Simulation summary

formula	symmetry	functional	result
cubic barium strontium zirconium oxide BaSrZr2O6	Fm-3m	PBEsol	cell volume V 577.2 Å³; number of formula units Z 4
Mg2Sc2Co	I4/mmm	r2SCAN	cell volume V (Z = 2) 202.4 Å³; volume per atom 20.24 Å³
orthorhombic TaTiGe2Si2	Amm2	PBEsol	cell volume V (Z = 2) 179.9 Å³
Lu2Ni5C3	P4/mbm	r2SCAN	cell volume V (Z = 2) 246.2 Å³; volume per atom 12.31 Å³
KAsS2	Cc	r²SCAN+rVV10	cell volume V (Z = 4) 447.5 Å³; volume per atom 27.97 Å³
tetragonal Sn2STe	P4/mmm	PET-OMat-S (machine-learned potential)	cell volume V (4 atoms) 117.2 Å³; volume per atom 29.29 Å³
hexagonal CuBe3 intermetallic	P63/mmc	PBE	cell volume V 71.28 Å³; number of formula units Z 2
ZrTiO4	P21/c	rigid-ion Morse (force field)	cell volume V (12 atoms) 139.2 Å³; volume per atom 11.60 Å³